DFT results

Q: What does LDA give for hexagonal CdO in No. 186 (remark: doubtful: it includes the strain energy of another functional's geometry)?
A: The ΔHf is -1.15 eV per atom.
Experiment gives CdO (fcc, Fm-3m) a formation enthalpy of -258.2 kJ/mol, or -1.338 eV/atom (298 K).

Q: What does PET-OMAD-S (machine-learned potential) give for orthorhombic Ag2Pt3Ti in No. 65?
A: The ΔHf is -0.43 eV per atom.

Q: What does BEEF-vdW give for orthorhombic GaFe in No. 63 (remark: not the ground state)?
A: The ΔHf is 0.02 eV per atom.

Task: estimate the r2SCAN result for Na2CdSiS4 in I-4.
Answer: ΔHf -1.08 eV per atom